Computed values

With HSE06 fit to orders, we obtain for Ra<sub>4</sub>AcThMo<sub>2</sub>O<sub>12</sub> in P2/m (transition: Néel) a Curie-Weiss temperature by the fit to orders in HSE06 of -46 K.